DFT results

Compound, Symmetry, measured, Method, Result
zirconium niobium aluminum carbide ZrNbAlC, P6̄m2, -, PBEsol+DMFT, electronic heat capacity coefficient γ 3.692 mJ/(mol K²)
Ag1 O8 Te2 Y1, I4̄, -, r2SCAN, vibrational entropy (50 K) 26 J/(mol K); vibrational entropy (100 K) 84 J/(mol K); vibrational entropy (200 K) 192 J/(mol K); vibrational entropy (298 K) 277 J/(mol K); vibrational entropy (600 K) 458 J/(mol K); vibrational entropy (1000 K) 604 J/(mol K)
gamma2-AuZn₃, -, formation enthalpy -93.8 kJ/mol (298 K), r2SCAN, energy above hull 0.0 meV/atom; cohesive energy 2.14 eV/atom; states at Fermi level 0.25 per eV per atom; unenhanced Sommerfeld coefficient 2.32 mJ/(mol K²); density 10.79 g/cm³; formation energy with spin-orbit coupling -0.197 eV/atom
intermetallic RhGa₄Al, I4/mcm, -, r2SCAN, energy above hull 27 meV/atom; cohesive energy 3.76 eV/atom; states at Fermi level 0.42 per eV per atom; unenhanced Sommerfeld coefficient 6.00 mJ/(mol K²); density 6.87 g/cm³